Simulation summary

Q: What does r²SCAN give for C_i in LuAM (space group P21/c, monoclinic)?
A: The binding energy E_b of one inserted C atom is -5.07 eV, the change in cell volume induced by one extra carbon atom is 8.4 Å^3 and the total magnetic moment of the cell with one extra C atom relative to the pristine cell is 2 Bohr magnetons.